First-principles data

formula  space group  functional  result
VW3CN3  P-6m2  BEEF-vdW  volume of the conventional unit cell 80.30 Å³; number of formula units Z 1
Zr5Zn  P-62m  GGA-PBEsol  cell volume (Z = 1) 125.6 Å³
Cu6AlGe  Pmm2  PET-OMAD-S (machine-learned potential)  unit-cell volume (Z = 1) 96.54 Å³; volume per atom 12.07 Å³
Mg2La3Ag  P4/mmm  GGA-PBEsol  conventional cell volume 171.7 Å³; number of atoms in the cell 6
VNiIr  Cm  r²SCAN  volume of the unit cell (Z = 4) 151.0 Å³
Ba2GaAsO  P2_1/m  r²SCAN+rVV10  cell volume V (10 atoms) 268.6 Å³; volume per atom 26.86 Å³
Ba2TiRuO6  Fm-3m  r²SCAN  cell volume V 510.7 Å³; number of atoms in the cell 40
Pb3SSe2  Immm  r²SCAN  unit cell volume (Z = 2) 339.6 Å³
ordered Cu2ZrTe2.5S0.5  Cm  HSE  conventional cell volume 589.1 Å³; number of atoms in the cell 24
titanium(IV) oxide (TiO2)  C2/c  PET-OMAD-S+D3(BJ) (machine-learned potential)  volume of the unit cell (Z = 8) 573.6 Å³
Ti8ReFe7  Pm-3m  r²SCAN  unit-cell volume (16 atoms) 208.5 Å³
TiV3Co2AlB12  Imm2  r²SCAN  conventional cell volume (Z = 2) 300.6 Å³
yttrium vanadate (YVO4)  I4_1/amd  PET-OMat-S (machine-learned potential)  volume of the unit cell 330.0 Å³; number of atoms in the cell 24
yttrium hydride oxide (YHO)  P4_2/mmc  r²SCAN  volume of the conventional unit cell (12 atoms) 147.7 Å³
ordered Sn0.5Ge0.5  Pmma  rSCAN  unit cell volume (4 atoms) 115.9 Å³
CdBiSbTe  R3m  GGA-PBEsol  volume of the unit cell (hexagonal axes, 12 atoms) 458.5 Å³; volume per atom 38.21 Å³